DFT results

formula	space group	system	functional	remark	result
Cr1 N5 Nb3 Zr1	Imm2	-	PBEsol+DMFT	-	largest lasting moment of a d shell in the paramagnet 2.384 μB; largest instantaneous moment of a d shell 2.809 μB
LuSb2O4Cl	P4/mmm	-	SevenNet-l3i5 (machine-learned potential)	without LO-TO splitting	highest zone-center phonon frequency 535 cm⁻¹
Ca2 Ir3 Zr1	P6₃/mmc	-	DFT-r2SCAN	-	superconducting gap 2.7 meV; gap spread 95 %; London penetration depth 90 nm; coherence length 9.0 nm; Sommerfeld coefficient with phonon enhancement 37 mJ/(K² mol of formula units); states of both spins at Fermi level 0.88 per eV per atom
As2 He1 O3	Fd-3m	-	r²SCAN+rVV10	-	field gradient Vzz (He) -0.023 ×10²¹ V/m²; field gradient's asymmetry (He) 0.00; field gradient Vzz (As) -29.1 ×10²¹ V/m²; field gradient's asymmetry (As) 0.00; quadrupole coupling size (As) 219 MHz; highest NQR line (As) 110 MHz
NH4Ni(HCO2)Cl2	C2/c	-	r²SCAN+U+rVV10	-	hole mass (along b) 1.1 m_e; hole mass (at 3° from [10−1]) 1.4 m_e; hole mass (at 3° from [101]) 11 m_e
Sr5In2Sn	I4/mcm	-	DFT-r2SCAN	-	mean Bader charge (Sr) 1.26 e; mean Bader charge (In) -1.81 e; mean Bader charge (Sn) -2.66 e
Br1 Se1 Te3 W1	P-1	-	r²SCAN+rVV10	-	energy above hull 35 meV/atom; cohesive energy 3.61 eV/atom; density 6.84 g/cm³; formation energy with spin-orbit coupling -0.239 eV/atom
TiAg2Al9	P4/mmm	neutral Ag vacancy, 48-atom cell, from the pure elements	OFR2	doubtful: it includes the strain energy of another functional's geometry	formation energy 0.15 eV
As2 Fe1 Na1 O7	P2₁/c	-	r²SCAN+U	-	shear modulus 38 GPa; Young's modulus 97 GPa
hexagonal boron nitride	-	interstitial arsenic (Asᵢ) diffusion, singly negative	DFT-HSE06	-	migration barrier (within the (0 0 1) plane) 0.24 eV
Zr15WN16	P-3m1	-	DFT-r2SCAN	-	bulk modulus 260 GPa
Au2 V3(110) surface	I4/mmm	8.6 Å thick layer	r²SCAN+SOC	-	calculated band gap 0.00 eV
Cu1 Ga1 Zr1	Imm2	-	DFT-r2SCAN	-	bulk modulus 132 GPa
C₃H₅N₁₃O₂	C2/c	-	r²SCAN+rVV10	-	energy above hull 453 meV/atom; cohesive energy 4.37 eV/atom; density 1.91 g/cm³
NbWS4	Cm	-	HSE06+D3(BJ)	-	density of states within about 0.4 eV of the Fermi level 0.294 states/eV per atom
Pd2Te3	R-3m	(0001) surface	r²SCAN+rVV10	-	work function 4.87 eV